## defect chalcopyrite Al2HgSe4
r2SCAN+rVV10 results
ρ: 5.30 g/cc
energy above the lowest-energy combination of other phases: -33 meV per atom
cohesive energy: 3.53 eV atom⁻¹
observed: Al2HgSe4 (spinel, Fd-3m): density = 6.06 g/cm³ (metastable high-pressure phase, X-ray density)

## IrVSb [No. 216]
r2SCAN meta-GGA results
ΔE_f: -0.43 eV atom⁻¹

## CaCl2 [Fm-3m]
r2SCAN meta-GGA results
ρ: 2.446 g/cc
average nearest-neighbour interatomic distance: 2.903 angstrom
a-axis length: 6.704 angstrom
⟨d⟩ from the Cl site to its 4 NNs: 2.903 angstrom
observed: CaCl2 (hydrophilite, Pnnm): density = 2.15 g/cm³

## InGa2Al2P5 [R3m]
GFN1-xTB (tight binding) results
shear modulus (VRH average): 35.17 GPa
Young's modulus (Voigt–Reuss–Hill average): 90.47 GPa
elastic tensor component C11: 121.5 GPa
elastic tensor component C12: 46.47 GPa
elastic tensor component C13: 40.38 GPa
elastic tensor component C33: 137.5 GPa

## Zn3Pt2K [No. 191]
r2SCAN meta-GGA results
ρ: 9.10 g/cc
cohesive energy: 3.19 eV atom⁻¹
density of states at the Fermi level: 0.33 per eV per atom

## PdMnAc2O6 [No. 148]
r2SCAN+U results
ρ: 9.04 g/cc

## MoEuN3 [No. 221]
GGA-PBE results
max. atomic moment: 6.42 μ_B
magnetisation μ_0M: 1.13 T
abs(P(E_F)): 42 %
ferromagnetic stabilization energy relative to the lowest competing magnetic order: 12 meV per magnetic atom

## Cd2HgS3 [P3m1]
GGA-PBEsol results
V/N: 25.0 A^3/atom

## CaAlSiH [P3m1]
HSE06 hybrid DFT results
calculated energy band gap: 0.74 eV

## Hg3SiSe2F6 [No. 164]
r2SCAN+D4 results
calculated energy band gap: 3.11 eV

## FeLiF4 [No. 109]
r2SCAN+U results
largest altermagnetic splitting between spin-up and spin-down bands: 0.26 eV
mean altermagnetic band splitting: 0.054 eV

## uranium difluoride dioxide (UO2F2) [No. 166]
r2SCAN+rVV10 results
ρ: 6.67 g/cc
energy above the lowest-energy combination of other phases: -96 meV per atom
cohesive energy: 6.16 eV atom⁻¹
observed: density = 6.37 g/cm³ (computed from X-ray data)